Simulation summary

| crystal | symmetry | method | result |
|---|---|---|---|
| AgZn2Al | Pmmm | r2SCAN | cell volume V (Z = 1) 61.44 Å³ |
| K2AuF5 | Cmcm | SevenNet-l3i5+D3(BJ) (machine-learned potential) | cell volume V (32 atoms) 687.2 Å³ |